Calculations on Mn$_5$Ga$_2$Ge [I-4m2] with r²SCAN (remark: not the ground state) yield a unit cell volume (Z = 2) of 223.9 Å³ and a volume per atom of 13.99 Å³. Calculations on CsRbNaIrCl6 [F-43m] with GGA-PBEsol yield a unit cell volume (Z = 4) of 1045 Å³ and a volume per atom of 26.12 Å³. Calculations on VPtGa [I4mm] with GGA-PBEsol yield a unit cell volume (Z = 2) of 83.72 Å³. With r²SCAN+rVV10, we obtain for BaAg2GeTeS3 [P1] a unit cell volume (Z = 1) of 203.0 Å³. Calculations on FeCoB$_2$ [Pmn2$_1$] with MACE-MPA-0 (machine-learned potential) yield a unit cell volume of 61.77 Å³ and a number of formula units Z of 2. Calculations on 2H-TaS$_2$ [P6$_3$/mmc] with PBE+D3(BJ) yield a unit cell volume (6 atoms) of 110.7 Å³ and a volume per atom of 18.45 Å³. Calculations on Y$_2$Zr [I4/mmm] with r²SCAN yield a unit cell volume (6 atoms) of 178.9 Å³. With GGA-PBEsol, we obtain for Sn4P3 [R-3m] a unit cell volume (hexagonal axes, 21 atoms) of 475.0 Å³. Calculations on Sc$_3$Ga$_2$N$_5$ [I4/mmm] with GGA-PBEsol yield a unit cell volume of 212.3 Å³ and a number of formula units Z of 2. With PET-OMAD-S+D3(BJ) (machine-learned potential), we obtain for ordered CdTe$_{0.5}$S$_{0.5}$ [P-4m2] a unit cell volume (4 atoms) of 112.9 Å³ and a volume per atom of 28.22 Å³. With rev-vdW-DF2, we obtain for ordered TlCl$_{0.5}$I$_{0.5}$ [Amm2] a unit cell volume (8 atoms) of 284.3 Å³ and a volume per atom of 35.54 Å³. Calculations on ScHfIr$_2$ [I4/mmm] with PET-OMat-S (machine-learned potential) yield a unit cell volume of 138.0 Å³ and a number of atoms in the cell of 8. Calculations on In$_8$Ga$_4$PNSb$_{10}$ [P3m1] with GGA-PBEsol yield a unit cell volume (Z = 1) of 722.8 Å³ and a volume per atom of 30.12 Å³. With r²SCAN-L, we obtain for Na$_2$YBiTe$_4$ [P2/m] a unit cell volume of 257.6 Å³ and a number of atoms in the cell of 8. With GGA-PBEsol, we obtain for ZrPdAuPb [F-43m] a unit cell volume of 308.5 Å³, a number of formula units Z of 4 and a volume per atom of 19.28 Å³. Calculations on RbBaScSi$_3$O$_9$ [P2$_1$/c] with r²SCAN yield a unit cell volume (60 atoms) of 846.0 Å³. Calculations on InGeGaTe$_3$ [C2] with GGA-PBEsol yield a unit cell volume (12 atoms) of 317.2 Å³. With r²SCAN, we obtain for GeSeS [P2$_1$/c] a unit cell volume (Z = 16) of 1458 Å³. With GGA-PBEsol, we obtain for CaPdBi [F-43m] a unit cell volume (12 atoms) of 300.1 Å³. Calculations on Sc$_3$Hf$_2$N$_4$ [C2/m] with r²SCAN yield a unit cell volume of 230.6 Å³, a number of formula units Z of 2 and a volume per atom of 12.81 Å³. Calculations on Sc$_2$La [Fd-3m] with GGA-PBE yield a unit cell volume of 733.9 Å³ and a number of atoms in the cell of 24. With GGA-PBEsol, we obtain for RuRhAl$_2$ [P4/mmm] a unit cell volume (Z = 1) of 52.53 Å³. Calculations on TaMnGaC [P6$_3$mc] with r²SCAN yield a unit cell volume (8 atoms) of 105.9 Å³. Calculations on BaPtBiSb [Cmcm] with r²SCAN+rVV10 yield a unit cell volume (16 atoms) of 466.1 Å³. With r²SCAN+U, we obtain for CsCo$_3$O$_6$ [C2] a unit cell volume (Z = 2) of 289.8 Å³. Calculations on Nb4RuP [I422] with r²SCAN yield a unit cell volume (Z = 2) of 196.7 Å³. With mBEEF, we obtain for ScRhTe [F-43m] a unit cell volume of 243.8 Å³, a number of atoms in the cell of 12 and a volume per atom of 20.32 Å³. Calculations on LiTlGeF$_6$ [F-43m] with GGA-PBEsol yield a unit cell volume (36 atoms) of 511.2 Å³ and a volume per atom of 14.20 Å³. With DFT-LDA, we obtain for MgSnF$_6$ [Fm-3m] a unit cell volume of 473.0 Å³, a number of formula units Z of 4 and a volume per atom of 14.78 Å³. With AM05, we obtain for PtCuAl [P3m1] a unit cell volume (3 atoms) of 41.37 Å³. With r²SCAN+D3(BJ)-ATM, we obtain for Sc$_5$TiW$_2$Zn$_4$ [I4mm] a unit cell volume of 428.1 Å³, a number of atoms in the cell of 24 and a volume per atom of 17.84 Å³. With r²SCAN, we obtain for NaLiCl$_2$ [R-3m] a unit cell volume (hexagonal axes) of 232.0 Å³ and a number of formula units Z of 3.